DFT results

monoclinic Li₂In₂SiS₆ [Cc, monoclinic] | r2SCAN meta-GGA | phonon entropy Sph(50 K): 36 J/(mol K) | phonon entropy Sph(100 K): 102 J/(mol K) | phonon entropy Sph(200 K): 221 J/(mol K) | phonon entropy Sph(298 K): 311 J/(mol K) | phonon entropy Sph(600 K): 490 J/(mol K) | phonon entropy Sph(1000 K): 626 J/(mol K)
orthorhombic palladium monosilicide (PdSi) | PBEsol+DMFT | γ: 1.096 mJ/(mol K²)
monoclinic CsVF₄ [P2/c, monoclinic] | r²SCAN+U | phonon entropy Sph(50 K): 24.0 J/(mol K) | phonon entropy Sph(100 K): 62.4 J/(mol K) | phonon entropy Sph(200 K): 127.2 J/(mol K) | phonon entropy Sph(298 K): 175.8 J/(mol K) | phonon entropy Sph(600 K): 271.8 J/(mol K) | phonon entropy Sph(1000 K): 346.2 J/(mol K)
hexagonal barium titanium selenide (BaTiSe3), ε_[0001] = -2%, uniaxial | PBEsol+DMFT | γ: 2.985 mJ/(mol K²)
hexagonal WVSi₂ [P6̄m2, hexagonal] | PBEsol+DMFT | γ: 6.524 mJ/(mol K²)
orthorhombic HfRh [Pnma, orthorhombic] | r2SCAN meta-GGA | distance to the convex hull: 29 meV per atom | cohesion energy: 6.82 eV per atom | DOS at the Fermi level: 0.37 per eV per atom | Sommerfeld parameter γ from the bare DOS at EF: 1.76 mJ/(mol K²) | density ρ: 13.24 g/cm3 | ΔEf with SOC: -0.921 eV per atom; vs lab value: HfRh (phase not stated): Sommerfeld coefficient 2.5 mJ/(mol K²) (annealed 2 h at 1300 C, low-temperature specific heat), formation enthalpy -191.6 kJ/mol (standard enthalpy, calorimetry at 1400 K, high-temperature mixing calorimetry)
tetragonal MgTiZn [P4/nmm, tetragonal], with the lattice vectors of MgHfZn | PBEsol+DMFT | γ: 6.042 mJ/(mol K²)
a-SiZrOx (Si:Zr = 91:9) | r²SCAN+rVV10 (remark: a learned potential made the glass; the cells have voids) | lattice vibrational entropy at 300 K: 1.73 k_B per atom | vibrational zero-point energy: 102 meV per atom